Calculated properties

C4H5NO4S (space group P-1) was studied in r2SCAN+rVV10, where its unit cell volume equals 290.3 Å³ and its number of formula units Z equals 2.
WZrSTe3 (space group P3m1) was studied in vdW-DF3-opt2, where its volume of the conventional unit cell (Z = 1) equals 150.9 Å³ and its volume per atom equals 25.15 Å³.
CmP5 (space group P2_1/m) was studied in DFT (r2SCAN), where its unit cell volume equals 251.5 Å³ and its number of atoms in the cell equals 12.
Within PET-OMat-S (machine-learned potential), LaPdAuAg (space group R3m) is found to have a volume of the unit cell (hexagonal axes) of 271.3 Å³ and a number of formula units Z of 3.